Simulation summary

compound; symmetry; case; theory; remark; result
Ba2TiS4; #11; La(Ba), Wyck. 2e, frac. coords [0.21, 0.25, 0.04]; r²SCAN+rVV10 with HSE06 band edges; further charges may be stable; "no-phonon line energy for hole trapping by the defect in charge state 0 2.51 eV; E_rel (h⁺ capture at q = 0) 0.49 eV; average vibrational quantum for hole capture by a center of charge 0 30 meV; lower-bound Huang-Rhys factor for capture of a hole by the defect with charge 0 16.3; crossing-point barrier for nonradiative multiphonon hole capture by the center in charge state 0 2.09 eV; photoluminescence peak energy for radiative recombination of a valence-band hole with the defect in charge state 0 2.02 eV"
rocksalt MgS; -; S(i); r²SCAN with HSE06 band edges; -; "ZPL energy for electron capture by the +1 charge state 2.86 eV; structural relaxation energy after a defect of charge +1 captures an electron 0.64 eV; peak emission energy Eem for electron capture at charge +1 (if radiative) 2.22 eV; luminescence band width at room temperature for capture of an electron by the defect with charge +1 0.47 eV"
3C-SiC; -; Cu(Si); r²SCAN with HSE06 band edges; -; "no-phonon line energy for hole trapping by the defect in charge state -1 1.59 eV; E_rel (h⁺ capture at q = -1) 0.23 eV; average vibrational quantum for hole capture by a center of charge -1 77 meV; lower-bound Huang-Rhys factor for capture of a hole by the defect with charge -1 3.0; crossing-point barrier for nonradiative multiphonon hole capture by the center in charge state -1 2.00 eV; photoluminescence peak energy for radiative recombination of a valence-band hole with the defect in charge state -1 1.36 eV"
Ga3AlP4; P-43m; P on Al's site; DD-RSH-CAM; -; "no-phonon line energy for hole trapping by the defect in charge state +1 1.36 eV; E_rel (h⁺ capture at q = +1) 0.30 eV; average vibrational quantum for hole capture by a center of charge +1 38 meV; lower-bound Huang-Rhys factor for capture of a hole by the defect with charge +1 7.9; crossing-point barrier for nonradiative multiphonon hole capture by the center in charge state +1 0.95 eV; photoluminescence peak energy for radiative recombination of a valence-band hole with the defect in charge state +1 1.06 eV"
columbite-type MgV2O6; -; v(Mg); r²SCAN with HSE06 band edges; -; "ZPL energy for electron capture by the +2 charge state 2.13 eV; classical barrier height Eb for radiationless electron capture at defect charge +2 0.10 eV"
In3AlO6; #148; V(In); r²SCAN with HSE06 band edges; -; "ZPL energy for electron capture by the -2 charge state 1.17 eV; structural relaxation energy after a defect of charge -2 captures an electron 1.06 eV; average phonon energy for electron capture in charge state -2 57 meV; lower bound on the electron–phonon coupling strength (Huang–Rhys S) for electron capture at defect charge -2 18.7; classical barrier height Eb for radiationless electron capture at defect charge -2 0.00 eV"
InGa2N3; Cmc21; In vacancy; r²SCAN with HSE06 band edges; further charges may be stable; "no-phonon line energy for hole trapping by the defect in charge state -1 1.25 eV; E_rel (h⁺ capture at q = -1) 0.28 eV; average vibrational quantum for hole capture by a center of charge -1 45 meV; lower-bound Huang-Rhys factor for capture of a hole by the defect with charge -1 6.3; crossing-point barrier for nonradiative multiphonon hole capture by the center in charge state -1 0.82 eV; photoluminescence peak energy for radiative recombination of a valence-band hole with the defect in charge state -1 0.96 eV"
2H-YCuO2; P63/mmc; F on O's site; r²SCAN with HSE06 band edges; -; "no-phonon line energy for hole trapping by the defect in charge state 0 2.52 eV; E_rel (h⁺ capture at q = 0) 0.96 eV; average vibrational quantum for hole capture by a center of charge 0 42 meV; crossing-point barrier for nonradiative multiphonon hole capture by the center in charge state 0 0.63 eV; photoluminescence peak energy for radiative recombination of a valence-band hole with the defect in charge state 0 1.55 eV; spectral width of the emission at room temperature (h⁺ capture, initial q = 0) 0.58 eV"
BaZn3V2O8(OH)2; #166; N(O), Wyckoff 6c, x = 0, y = 0, z = 0.21; r²SCAN with HSE06 band edges; By its imaginary polar vibration the perfect crystal would distort at 0 K, and these numbers are for the undistorted form; "ZPL energy for electron capture by the 0 charge state 2.96 eV; structural relaxation energy after a defect of charge 0 captures an electron 0.80 eV; average phonon energy for electron capture in charge state 0 67 meV; lower bound on the electron–phonon coupling strength (Huang–Rhys S) for electron capture at defect charge 0 11.9; peak emission energy Eem for electron capture at charge 0 (if radiative) 2.16 eV"
GeIrSe; P21; O on Se's site, site 2a at 0.34 0.26 0.94; r²SCAN with HSE06 band edges; -; "no-phonon line energy for hole trapping by the defect in charge state -1 1.18 eV; E_rel (h⁺ capture at q = -1) 0.29 eV; average vibrational quantum for hole capture by a center of charge -1 22 meV; lower-bound Huang-Rhys factor for capture of a hole by the defect with charge -1 13.6; crossing-point barrier for nonradiative multiphonon hole capture by the center in charge state -1 0.68 eV; photoluminescence peak energy for radiative recombination of a valence-band hole with the defect in charge state -1 0.89 eV"
Ba4Nb2TeO12; #160; O(i); r²SCAN with HSE06 band edges; further charges may be stable; "no-phonon line energy for hole trapping by the defect in charge state -2 2.51 eV; crossing-point barrier for nonradiative multiphonon hole capture by the center in charge state -2 0.07 eV"
Ge4Se9; #29; I(Se), position 4a, x/a = 0.15, y/b = 0.3, z/c = 0.09; r²SCAN+rVV10 with HSE06 band edges; -; "no-phonon line energy for hole trapping by the defect in charge state 0 1.18 eV; E_rel (h⁺ capture at q = 0) 0.61 eV; average vibrational quantum for hole capture by a center of charge 0 14 meV; lower-bound Huang-Rhys factor for capture of a hole by the defect with charge 0 43.0; crossing-point barrier for nonradiative multiphonon hole capture by the center in charge state 0 0.13 eV; photoluminescence peak energy for radiative recombination of a valence-band hole with the defect in charge state 0 0.57 eV"
AgMg2AlTe4; I-42m; Al vacancy; r²SCAN+rVV10 with HSE06 band edges; -; "ZPL energy for electron capture by the 0 charge state 1.62 eV; structural relaxation energy after a defect of charge 0 captures an electron 1.15 eV; average phonon energy for electron capture in charge state 0 15 meV; lower bound on the electron–phonon coupling strength (Huang–Rhys S) for electron capture at defect charge 0 76.4; classical barrier height Eb for radiationless electron capture at defect charge 0 0.05 eV"
Al7BN8; Cm; interstitial C; HSE; -; "ZPL energy for electron capture by the +1 charge state 2.59 eV; structural relaxation energy after a defect of charge +1 captures an electron 1.28 eV; average phonon energy for electron capture in charge state +1 104 meV; lower bound on the electron–phonon coupling strength (Huang–Rhys S) for electron capture at defect charge +1 12.3"
CuBSeS; #9; V(S); r²SCAN with HSE06 band edges; -; "no-phonon line energy for hole trapping by the defect in charge state -1 1.21 eV; E_rel (h⁺ capture at q = -1) 0.20 eV; average vibrational quantum for hole capture by a center of charge -1 48 meV; lower-bound Huang-Rhys factor for capture of a hole by the defect with charge -1 4.2; crossing-point barrier for nonradiative multiphonon hole capture by the center in charge state -1 1.28 eV; photoluminescence peak energy for radiative recombination of a valence-band hole with the defect in charge state -1 1.01 eV"
AgGaSeS; #24; V(S); r²SCAN with HSE06 band edges; -; "no-phonon line energy for hole trapping by the defect in charge state -1 1.47 eV; E_rel (h⁺ capture at q = -1) 0.21 eV; average vibrational quantum for hole capture by a center of charge -1 22 meV; lower-bound Huang-Rhys factor for capture of a hole by the defect with charge -1 9.4; crossing-point barrier for nonradiative multiphonon hole capture by the center in charge state -1 1.88 eV; photoluminescence peak energy for radiative recombination of a valence-band hole with the defect in charge state -1 1.26 eV"
cubic double perovskite Sr2AlNbO6; -; Li(Sr); r²SCAN with HSE06 band edges; -; "ZPL energy for electron capture by the 0 charge state 4.08 eV; structural relaxation energy after a defect of charge 0 captures an electron 1.08 eV; average phonon energy for electron capture in charge state 0 63 meV; classical barrier height Eb for radiationless electron capture at defect charge 0 2.10 eV; peak emission energy Eem for electron capture at charge 0 (if radiative) 3.01 eV; luminescence band width at room temperature for capture of an electron by the defect with charge 0 0.67 eV"
Sr2Sb2O2Se3; #12; Te(Sb); r²SCAN with HSE06 band edges; "further charges may be stable; By its imaginary polar vibration the perfect crystal would distort at 0 K, and these numbers are for the undistorted form"; "ZPL energy for electron capture by the +1 charge state 0.64 eV; structural relaxation energy after a defect of charge +1 captures an electron 0.51 eV; average phonon energy for electron capture in charge state +1 12 meV; lower bound on the electron–phonon coupling strength (Huang–Rhys S) for electron capture at defect charge +1 44.1; classical barrier height Eb for radiationless electron capture at defect charge +1 0.01 eV"
witherite (BaCO3); -; N(O), Wyckoff 4c, x = 0.09, y = 0.25, z = 0.6; r²SCAN with HSE06 band edges; further charges may be stable; "no-phonon line energy for hole trapping by the defect in charge state -1 3.14 eV; E_rel (h⁺ capture at q = -1) 1.20 eV; average vibrational quantum for hole capture by a center of charge -1 86 meV; crossing-point barrier for nonradiative multiphonon hole capture by the center in charge state -1 0.79 eV; photoluminescence peak energy for radiative recombination of a valence-band hole with the defect in charge state -1 1.95 eV; spectral width of the emission at room temperature (h⁺ capture, initial q = -1) 0.78 eV"
Ca2NF; #227; S(F); r²SCAN with HSE06 band edges; further charges may be stable; "ZPL energy for electron capture by the 0 charge state 2.21 eV; structural relaxation energy after a defect of charge 0 captures an electron 0.60 eV; average phonon energy for electron capture in charge state 0 52 meV; lower bound on the electron–phonon coupling strength (Huang–Rhys S) for electron capture at defect charge 0 11.5; classical barrier height Eb for radiationless electron capture at defect charge 0 1.08 eV; peak emission energy Eem for electron capture at charge 0 (if radiative) 1.61 eV"
Na3SbO3; #217; N(O); r²SCAN with HSE06 band edges; further charges may be stable; "ZPL energy for electron capture by the 0 charge state 2.17 eV; structural relaxation energy after a defect of charge 0 captures an electron 0.55 eV; average phonon energy for electron capture in charge state 0 49 meV; lower bound on the electron–phonon coupling strength (Huang–Rhys S) for electron capture at defect charge 0 11.3; classical barrier height Eb for radiationless electron capture at defect charge 0 1.20 eV; peak emission energy Eem for electron capture at charge 0 (if radiative) 1.62 eV"
rutile MgF2; -; Cu(i); r²SCAN with HSE06 band edges; -; "ZPL energy for electron capture by the +2 charge state 6.10 eV; structural relaxation energy after a defect of charge +2 captures an electron 1.97 eV; average phonon energy for electron capture in charge state +2 60 meV; lower bound on the electron–phonon coupling strength (Huang–Rhys S) for electron capture at defect charge +2 32.8; classical barrier height Eb for radiationless electron capture at defect charge +2 2.17 eV; peak emission energy Eem for electron capture at charge +2 (if radiative) 4.14 eV"
Mg3SeS2; #71; substitutional vanadium on the magnesium site, on the 4i (0, 0, 0.33) site; r²SCAN with HSE06 band edges; -; "ZPL energy for electron capture by the +1 charge state 2.11 eV; structural relaxation energy after a defect of charge +1 captures an electron 0.47 eV; average phonon energy for electron capture in charge state +1 36 meV; lower bound on the electron–phonon coupling strength (Huang–Rhys S) for electron capture at defect charge +1 12.9; classical barrier height Eb for radiationless electron capture at defect charge +1 1.42 eV; peak emission energy Eem for electron capture at charge +1 (if radiative) 1.64 eV"
Ga2Al2As2O9; Pbam; O vacancy, site 2c at 0 0.5 0; r²SCAN with HSE06 band edges; -; "no-phonon line energy for hole trapping by the defect in charge state -1 4.32 eV; E_rel (h⁺ capture at q = -1) 1.00 eV; average vibrational quantum for hole capture by a center of charge -1 52 meV; lower-bound Huang-Rhys factor for capture of a hole by the defect with charge -1 19.1; crossing-point barrier for nonradiative multiphonon hole capture by the center in charge state -1 2.77 eV; photoluminescence peak energy for radiative recombination of a valence-band hole with the defect in charge state -1 3.32 eV"
ScAlTeO6; #163; Ce(Sc); r²SCAN with HSE06 band edges; -; "no-phonon line energy for hole trapping by the defect in charge state 0 3.34 eV; E_rel (h⁺ capture at q = 0) 0.85 eV; average vibrational quantum for hole capture by a center of charge 0 83 meV; lower-bound Huang-Rhys factor for capture of a hole by the defect with charge 0 10.2; crossing-point barrier for nonradiative multiphonon hole capture by the center in charge state 0 1.84 eV; photoluminescence peak energy for radiative recombination of a valence-band hole with the defect in charge state 0 2.49 eV"
cubic CeO2; -; Fe(i); r²SCAN with HSE06 band edges; further charges may be stable; "no-phonon line energy for hole trapping by the defect in charge state +1 1.92 eV; E_rel (h⁺ capture at q = +1) 0.45 eV; average vibrational quantum for hole capture by a center of charge +1 53 meV; lower-bound Huang-Rhys factor for capture of a hole by the defect with charge +1 8.4; photoluminescence peak energy for radiative recombination of a valence-band hole with the defect in charge state +1 1.47 eV"
CuMg2InS4; #121; Zn(In); r²SCAN with HSE06 band edges; further charges may be stable; "ZPL energy for electron capture by the 0 charge state 1.74 eV; structural relaxation energy after a defect of charge 0 captures an electron 0.15 eV; peak emission energy Eem for electron capture at charge 0 (if radiative) 1.60 eV; luminescence band width at room temperature for capture of an electron by the defect with charge 0 0.21 eV"
triclinic WO3; #2; N(O), on the 2i (0.22, 0.03, 1.01) site; r²SCAN with HSE06 band edges; -; "ZPL energy for electron capture by the 0 charge state 1.55 eV; structural relaxation energy after a defect of charge 0 captures an electron 0.97 eV; average phonon energy for electron capture in charge state 0 74 meV; lower bound on the electron–phonon coupling strength (Huang–Rhys S) for electron capture at defect charge 0 13.1; classical barrier height Eb for radiationless electron capture at defect charge 0 0.08 eV"
rocksalt CaO; #225; Mg(Ca); r²SCAN with HSE06 band edges; -; "ZPL energy for electron capture by the +1 charge state 4.98 eV; structural relaxation energy after a defect of charge +1 captures an electron 0.89 eV; average phonon energy for electron capture in charge state +1 51 meV; lower bound on the electron–phonon coupling strength (Huang–Rhys S) for electron capture at defect charge +1 17.4; classical barrier height Eb for radiationless electron capture at defect charge +1 4.68 eV; peak emission energy Eem for electron capture at charge +1 (if radiative) 4.09 eV"
La2MgPtO6; #14; Mg(Pt); r²SCAN with HSE06 band edges; further charges may be stable; "ZPL energy for electron capture by the -1 charge state 3.29 eV; structural relaxation energy after a defect of charge -1 captures an electron 0.62 eV; average phonon energy for electron capture in charge state -1 67 meV; lower bound on the electron–phonon coupling strength (Huang–Rhys S) for electron capture at defect charge -1 9.3; classical barrier height Eb for radiationless electron capture at defect charge -1 2.87 eV; peak emission energy Eem for electron capture at charge -1 (if radiative) 2.67 eV"
BiGaTeO6; P312; Ga on Te's site; r²SCAN with HSE06 band edges; -; "ZPL energy for electron capture by the -2 charge state 2.88 eV; structural relaxation energy after a defect of charge -2 captures an electron 1.28 eV; average phonon energy for electron capture in charge state -2 42 meV; lower bound on the electron–phonon coupling strength (Huang–Rhys S) for electron capture at defect charge -2 30.6; classical barrier height Eb for radiationless electron capture at defect charge -2 0.50 eV; peak emission energy Eem for electron capture at charge -2 (if radiative) 1.60 eV"
Ag2CdSiSe3S; #8; V(S); r²SCAN+rVV10 with HSE06 band edges; -; "no-phonon line energy for hole trapping by the defect in charge state -1 1.26 eV; E_rel (h⁺ capture at q = -1) 0.25 eV; average vibrational quantum for hole capture by a center of charge -1 20 meV; lower-bound Huang-Rhys factor for capture of a hole by the defect with charge -1 12.3; crossing-point barrier for nonradiative multiphonon hole capture by the center in charge state -1 1.06 eV; photoluminescence peak energy for radiative recombination of a valence-band hole with the defect in charge state -1 1.02 eV"